Calculated properties

At the LDA level, CuAuRb2Se2 (space group C2/m) shows a cell volume (12 atoms) of 373.5 Å³.

According to PBEsol, SnSiGe2 (space group P6_3mc) has a cell volume of 199.5 Å³, a number of formula units Z of 2 and a volume per atom of 24.94 Å³.

According to r²SCAN, Ba4AgTa3O12 (space group Im-3m) has a cell volume (Z = 2) of 582.8 Å³.

According to PBEsol, AlIn2BAs4 (space group Amm2) has a cell volume of 364.5 Å³, a number of formula units Z of 2 and a volume per atom of 22.78 Å³.

At the r²SCAN level, LuGe2 (space group Cmcm) shows a cell volume of 239.5 Å³ and a number of atoms in the cell of 12.

At the r²SCAN level, SO3 (space group P6_322) shows a cell volume of 59.53 Å³ and a number of formula units Z of 2.

At the PET-MAD-S 1.6 (machine-learned potential) level, In2AsSb (space group Pmn2_1) shows a cell volume of 252.0 Å³ and a number of formula units Z of 2.

At the SevenNet-0 (machine-learned potential) level, Zn4CuRu (space group P6/mmm) shows a cell volume of 82.57 Å³ and a number of atoms in the cell of 6.

At the PET-MAD-S 1.6 (machine-learned potential) level, Ga5P2Sb3 (space group Imm2) shows a cell volume of 501.6 Å³ and a number of atoms in the cell of 20.

According to SCAN, Ca3Cr2Si3O12 (space group Ia-3d) has a cell volume of 1717 Å³ and a number of formula units Z of 8.

At the r²SCAN level, NbTa2O8 (space group P-1) shows a cell volume of 268.6 Å³ and a number of atoms in the cell of 22.

At the r²SCAN+rVV10 level, CaTl4Rb4O5 (space group C2/m) shows a cell volume (28 atoms) of 654.6 Å³.

According to r²SCAN, MgScCuZn (space group F-43m) has a cell volume (Z = 4) of 266.9 Å³.

According to PBEsol, RuY (space group P6_3/mmc) has a cell volume of 89.33 Å³ and a number of formula units Z of 2.

At the r²SCAN+D3(BJ) level, ZnPd2Pt2 (space group Immm) shows a cell volume (Z = 2) of 145.1 Å³.

At the PBEsol level, MnMg2N3 (space group P-1) shows a cell volume (12 atoms) of 138.8 Å³.

At the PBE level, CeLaBr6 (space group P-6) shows a cell volume (Z = 1) of 256.3 Å³.

According to r²SCAN+rVV10, Y2SiS (space group R-3m) has a cell volume (hexagonal axes, Z = 3) of 277.8 Å³.

At the r²SCAN+D3(BJ) level, Sc6S2Se2Te5 (space group C2/m) shows a cell volume (30 atoms) of 814.2 Å³ and a volume per atom of 27.14 Å³.

At the PET-MAD-S 1.6 (machine-learned potential) level, WSnLi6S8 (space group P-42m) shows a cell volume of 437.1 Å³, a number of atoms in the cell of 16 and a volume per atom of 27.32 Å³.

At the WC level, In (space group P6_3/mmc) shows a cell volume (4 atoms) of 103.3 Å³.

At the r²SCAN level, KF6H (space group C2/m) shows a cell volume of 241.3 Å³ and a number of formula units Z of 2.

At the r²SCAN level, Bi4Y5S (space group I4/m) shows a cell volume (20 atoms) of 590.6 Å³.

At the r²SCAN level, AlMgAg2S4 (space group I-4) shows a cell volume of 353.9 Å³ and a number of formula units Z of 2.

At the r²SCAN level, HgKF3 (space group Pm-3m) shows a cell volume (5 atoms) of 92.25 Å³ and a volume per atom of 18.45 Å³.

At the r²SCAN+rVV10 level, Tl3Cd2UTe6 (space group C2/m) shows a cell volume of 780.5 Å³ and a number of atoms in the cell of 24.

According to PBE, Hf4Si3GeO16 (space group P-43m) has a cell volume of 573.8 Å³ and a number of formula units Z of 1.

According to r²SCAN, Re2WZrN6 (space group Cmcm) has a cell volume of 457.2 Å³ and a number of atoms in the cell of 40.

According to r²SCAN, Y3BaF11 (space group Pmma) has a cell volume of 611.1 Å³ and a number of formula units Z of 2.

According to PBE, HfZr2GeO8 (space group Pmm2) has a cell volume (Z = 1) of 135.0 Å³.

At the PET-OMAD-S (machine-learned potential) level, PtGe2 (space group Pnnm) shows a cell volume of 104.5 Å³ and a number of atoms in the cell of 6.

According to r²SCAN, Li6CdPb (space group R-3m) has a cell volume (hexagonal axes) of 442.6 Å³ and a number of formula units Z of 3.